Simulation summary

indium gallium nitride (InGa₃N₄) in Pmm2, No. 25; GFN1-xTB (tight binding); unit cell volume 110.5 Å³; number of formula units Z 1
scandium zirconium nitride (Sc₂Zr₃N₄) in P3̄m1, No. 164; vdW-DF3-opt1; unit cell volume 116.2 Å³; number of atoms in the cell 9
Nb-Ta-Mo compound Nb₂TaMo₃ in Cmm2, No. 35; PBEsol; unit cell volume 196.3 Å³; number of formula units Z 2
cobalt telluride (CoTe₃) in R3̄, No. 148; r²SCAN; unit cell volume (hexagonal axes) 901.8 Å³; number of formula units Z 9
Hf2TiMoSi8 in P2; PBE; unit cell volume 179.8 Å³; number of formula units Z 1
Sn₂Pb₂Te₃Se in Cm, No. 8; PBEsol; unit cell volume 495.1 Å³; number of formula units Z 2; volume per atom 30.94 Å³
Nb-W-Mo compound NbWMo in I4mm, No. 107; PBEsol; unit cell volume 96.57 Å³; number of atoms in the cell 6
sodium lithium sulfide (NaLi₅S₃) in Imm2, No. 44; r2SCAN+rVV10; unit cell volume 299.0 Å³; number of formula units Z 2
tungsten tin selenide (WSn₂Se₆) in C2/m, No. 12; rev-vdW-DF2; unit cell volume (Z = 2) 443.8 Å³; volume per atom 24.65 Å³
tantalum vanadium carbide (TaVC₂) in R3m, No. 160; PET-OMat-S (machine-learned potential); unit cell volume (hexagonal axes, 12 atoms) 154.1 Å³
Zr₂HfGeO₈ in I4/mmm, No. 139; r²SCAN; unit cell volume 251.2 Å³; number of atoms in the cell 24; volume per atom 10.47 Å³
lanthanum nickel boride (LaNi₁₂B₆) in R3̄m, No. 166; SevenNet-0 (machine-learned potential); unit cell volume (hexagonal axes) 587.1 Å³; number of atoms in the cell 57
W3Fe in R-3m; PBEsol; unit cell volume (hexagonal axes, 12 atoms) 176.5 Å³; volume per atom 14.71 Å³
Co-Ga-Al compound Co₆Ga₂Al in C2/m, No. 12; r²SCAN; unit cell volume 212.7 Å³; number of formula units Z 2
barium manganese oxide (Ba₃MnO₅) in I4/mcm, No. 140; PBE+U; unit cell volume (Z = 4) 638.6 Å³
Ca5Mn4O10 in C2; r2SCAN+U; unit cell volume (38 atoms) 481.5 Å³
Hf-Ir-Al compound HfIrAl in F4̄3m, No. 216; vdW-DF2; unit cell volume 250.2 Å³; number of formula units Z 4
Ti₄ZnC₂Bi in P6̄m2, No. 187; r²SCAN; unit cell volume (Z = 1) 118.5 Å³
face-centered cubic gold; PBE; unit cell volume 71.82 Å³; number of atoms in the cell 4; volume per atom 17.95 Å³
zinc-blende CdS in F-43m; PET-MAD-S 1.6 (machine-learned potential); unit cell volume 203.0 Å³; number of formula units Z 4; volume per atom 25.37 Å³
BeMnO2 in P3121; r2SCAN+U; unit cell volume (Z = 3) 112.0 Å³
potassium barium phosphide (KBaP) in F4̄3m, No. 216; mBEEF; unit cell volume 447.0 Å³; number of atoms in the cell 12; volume per atom 37.25 Å³
ReN2 in P21/c; r²SCAN; unit cell volume 107.4 Å³; number of atoms in the cell 12
ruthenium bismuth bromide (RuBi₄Br₂) in I4/m, No. 87; HSE06+D3; unit cell volume 891.5 Å³; number of atoms in the cell 28